| Crystal | Functional | Shortest distance across [Å] | Interface dipole [eV] |
|---|---|---|---|
| InGaAs2(001) [P-4m2] [zincblende (100)] deposited on silicon(100) [Fd-3m] | r²SCAN+rVV10 | 2.41 | -0.84 |
| Fm-3m CoSi2(110) on C2/m Zn2V2O7(021) | r²SCAN+rVV10 | 1.72 | -0.74 |
| Pm-3m ScAl3(110) on P21/m TiS3(001) | r²SCAN+rVV10 | 2.23 | -1.39 |
| PZT 50/50 (100) [I4mm] [perovskite (110)] deposited on copper gallium diselenide (110) [I-42d] | r²SCAN+rVV10 | 1.85 | -2.17 |